Calculated properties

Calculations on NbHfWO$_{6}$ (space group P1) with PBEsol+DMFT yield a Sommerfeld coefficient of 12.978 mJ/(mol K²).
Calculations on Pt$_{3}$Rh (space group Pm$\bar{3}$m) with PBEsol+DMFT yield a Sommerfeld coefficient of 20.652 mJ/(mol K²).